BeCd3SeTe3 in P3m1, no. 156 by DFT-PBEsol -> bulk modulus 46 GPa